DFT results

At the r2SCAN level, CuSnAsS4 [Imma, orthorhombic] shows a field gradient Vzz (Cu) of -0.72 ×10²¹ V/m², a field gradient's asymmetry (Cu) of 0.22, a quadrupole coupling size (Cu) of 3.85 MHz, a highest NQR line (Cu) of 1.94 MHz, a field gradient Vzz (Sn) of -3.57 ×10²¹ V/m² and a field gradient's asymmetry (Sn) of 0.28.
At the r²SCAN+rVV10 level, non-crystalline HfSiAlOxNy (Hf:Si:Al = 66:21:13, O:N = 90:10) (remark: a learned potential made the glass) shows an electronic dielectric constant of 4.04 and a static dielectric constant of 15.9.
At the r2SCAN level, a neutral interstitial B atom in Pd2CuIn [P4/mmm, tetragonal] (periodic cell with 32 atoms) shows a largest shift of a host atom of 0.166 Å.
At the r²SCAN+rVV10 level, C3H12N12O3 [P-1, triclinic] shows an electrons per atom (filled shells, N 2p) of 3.3 and a band centre from the valence band top (filled shells, N 2p) of -4.54 eV.
At the rVV10 level, 2H-NbS2 [P63/mmc] (+3% uniaxial strain along [11-20]) shows a volume of 20.0 Å³ per atom.
At the r2SCAN level, SrYPt2As2 [P63/mmc, hexagonal] shows a plasma energy of 3.9 eV, a root mean square Fermi speed of 0.65 ×10⁶ m/s, a states of both spins at Fermi level of 0.30 per eV per atom, an electron phonon coupling lambda of 0.43, a transport electron phonon coupling of 0.43 and a phonon energy below which half of the transport coupling lies of 9.9 meV.
At the r²SCAN with HSE06's shift level, non-crystalline As–Se (20 at.% As and 80 at.% Se) (remark: a learned potential made the glass; this method failed a lab check: Tauc gap, between like materials) shows a calculated Tauc gap of 1.523 eV.
According to r2SCAN, Na2Cr2AsS6 [C2/m] has an energy of formation of -0.95 eV per atom.
At the rMS-RPBEl level, MnCoTe [F-43m] (-1.5% uniaxial strain along [111]) shows a calculated band gap of 0.00 eV.
According to r2SCAN, SrGeIrO6 [P-31c, trigonal] (T = 600 K) has a cubic forces at classical thermal displacements percent of harmonic of 19, a four phonon percent of heat carrying phonons scattering of 9 and a tunnelling percent of conductivity of 10.
According to r²SCAN+rVV10 and r²SCAN, MgInGaSe4 [I-4, tetragonal] has an electron Frohlich coupling of 0.600, an electron polaron binding of 17 meV, an electron polaron mass of 0.23 m_e, a hole Frohlich coupling of 1.69 and a hole polaron binding of 49 meV.
According to r²SCAN+U, FeAl8Mo7O24 [Cm, monoclinic] (remark: the magnetic order is undecided) has a largest atomic moment of 3.94 μB, a magnetisation of 0.20 T and a lead of parallel spins over the best other order of -61 meV per magnetic atom.